Simulation summary

At the r2SCAN level, HfV<sub>3</sub> (space group P4/nmm, no. 129) shows a unit cell volume of 123.6 Å³, a number of formula units Z of 2 and a volume per atom of 15.45 Å³.